* vacancy-ordered double perovskite cesium hafnium chloride: TPSS volume of the conventional unit cell 1278 Å³, number of formula units Z 4
* orthorhombic TiC₂O₆ in C222: PBE+U volume of the conventional unit cell (18 atoms) 210.1 Å³
* La2TiN3 in C2/c: DFT-r2SCAN volume of the conventional unit cell (48 atoms) 770.9 Å³
* MgGe2ZrO5 in P3m1: rVV10 volume of the conventional unit cell 138.6 Å³, number of formula units Z 1, volume per atom 15.39 Å³
* orthorhombic NiFeLu in Imma: DFT-r2SCAN volume of the conventional unit cell 182.8 Å³, number of atoms in the cell 12
* In3Ga4P6As in Cm: PET-MAD-S 1.6 (machine-learned potential) volume of the conventional unit cell (28 atoms) 640.3 Å³
* Er2SeS2 in Immm: HSE06+D3 volume of the conventional unit cell 254.3 Å³, number of formula units Z 2
* trigonal AlNbTiC in P3̄m1: DFT-PBEsol volume of the conventional unit cell 112.0 Å³, number of atoms in the cell 8
* monoclinic Li₃Fr₂I₂Br₃ in C2/m: DFT-r2SCAN volume of the conventional unit cell (20 atoms) 714.0 Å³
* tetragonal GaAlYLa in I4̄m2: DFT-r2SCAN volume of the conventional unit cell (8 atoms) 201.1 Å³
* FeNi2Bi in Pmna: r2SCAN+rVV10 volume of the conventional unit cell 1386 Å³, number of formula units Z 20
* tetragonal HfCr₂CN₂ in I4/mmm: MACE-MPA-0 (machine-learned potential) (remark: not the ground state) volume of the conventional unit cell 121.4 Å³, number of formula units Z 2
* rhombohedral Sn₂CO in R3̄m: DFT (LDA) volume of the conventional unit cell (hexagonal axes) 170.1 Å³, number of formula units Z 3
* rhombohedral CuAu₂Sb₄ in R3̄m: DFT-HSE06 volume of the conventional unit cell (hexagonal axes, 21 atoms) 500.7 Å³, volume per atom 23.84 Å³
* tetragonal AgScSi₂ in P4/nmm: DFT-r2SCAN volume of the conventional unit cell 135.3 Å³, number of atoms in the cell 8, volume per atom 16.92 Å³
* SrHfV2O8 in C2/m: DFT-r2SCAN volume of the conventional unit cell 367.7 Å³, number of formula units Z 2, volume per atom 15.32 Å³
* hexagonal mercury in P6/mmm: SCAN volume of the conventional unit cell (3 atoms) 81.31 Å³
* cubic IrKRb₂O₆ in Fm3̄m: DFT (LDA) volume of the conventional unit cell (Z = 4) 641.3 Å³
* monoclinic Al₃Cu in P2/c: PET-OMat-S (machine-learned potential) volume of the conventional unit cell 120.0 Å³, number of atoms in the cell 8
* Cs2PdBr5 in I4/mmm: r2SCAN+rVV10 volume of the conventional unit cell (32 atoms) 1168 Å³
* tetragonal Be₃Pt in I4/mmm: DFT-r2SCAN volume of the conventional unit cell (Z = 2) 79.52 Å³, volume per atom 9.940 Å³
* SnSSe in Pm: r2SCAN+D3(BJ) volume of the conventional unit cell (Z = 4) 296.3 Å³, volume per atom 24.69 Å³
* tetragonal NiFr₂H₄ in I4/mmm: DFT-r2SCAN volume of the conventional unit cell 339.7 Å³, number of atoms in the cell 14, volume per atom 24.26 Å³
* orthorhombic PtNiRh₆ in Cmmm: DFT-HSE06 (remark: doubtful) volume of the conventional unit cell (Z = 2) 217.9 Å³
* tetragonal AgPd₉Sb₂ in P4/mmm: DFT-r2SCAN volume of the conventional unit cell (Z = 1) 191.6 Å³
* tetragonal SnCO₄ in I4̄: revPBE volume of the conventional unit cell (12 atoms) 161.3 Å³
* Ta3WN4 in P-6m2: r2SCAN-L volume of the conventional unit cell 86.09 Å³, number of formula units Z 1
* rhombohedral Cu₃Rb₃As₂ in R3̄m: r2SCAN+rVV10 volume of the conventional unit cell (hexagonal axes, 24 atoms) 632.2 Å³
* Nb in Im-3m: DFT-PBEsol volume of the conventional unit cell 35.02 Å³, number of atoms in the cell 2, volume per atom 17.51 Å³
* orthorhombic ZnMg₃CsP₃ in Pmm2: DFT-r2SCAN volume of the conventional unit cell 193.8 Å³, number of atoms in the cell 8
* α-copper indium diselenide: PET-MAD-S 1.6+D3(BJ) (machine-learned potential) volume of the conventional unit cell (Z = 4) 386.6 Å³, volume per atom 24.17 Å³
* monoclinic NbZrSi₄ in C2/m: DFT-r2SCAN volume of the conventional unit cell 379.3 Å³, number of atoms in the cell 24